Simulation summary

r²SCAN+U run on scheelite-type yttrium chromate(V) (YCrO4) finished: entropy of lattice vibrations at 50 K = 4.8 J/(mol K), entropy of lattice vibrations at 100 K = 24.0 J/(mol K), entropy of lattice vibrations at 200 K = 70.8 J/(mol K), entropy of lattice vibrations at 298 K = 110.4 J/(mol K), entropy of lattice vibrations at 600 K = 198.6 J/(mol K), entropy of lattice vibrations at 1000 K = 270.6 J/(mol K)
r²SCAN+U run on CoPdTeO6 (#163) finished: entropy of lattice vibrations at 50 K = 7.2 J/(mol K), entropy of lattice vibrations at 100 K = 31.5 J/(mol K), entropy of lattice vibrations at 200 K = 92.7 J/(mol K), entropy of lattice vibrations at 298 K = 149.4 J/(mol K), entropy of lattice vibrations at 600 K = 280.8 J/(mol K), entropy of lattice vibrations at 1000 K = 388.8 J/(mol K)
r²SCAN+U run on BaV(PO4)2 (#12) finished: entropy of lattice vibrations at 50 K = 18 J/(mol K), entropy of lattice vibrations at 100 K = 59 J/(mol K), entropy of lattice vibrations at 200 K = 140 J/(mol K), entropy of lattice vibrations at 298 K = 211 J/(mol K), entropy of lattice vibrations at 600 K = 373 J/(mol K), entropy of lattice vibrations at 1000 K = 512 J/(mol K)
r2SCAN meta-GGA run on Cu2MnSiS4 (#121) finished: entropy of lattice vibrations at 50 K = 24.8 J/(mol K), entropy of lattice vibrations at 100 K = 74.4 J/(mol K), entropy of lattice vibrations at 200 K = 161.6 J/(mol K), entropy of lattice vibrations at 298 K = 228.0 J/(mol K), entropy of lattice vibrations at 600 K = 357.6 J/(mol K), entropy of lattice vibrations at 1000 K = 457.6 J/(mol K)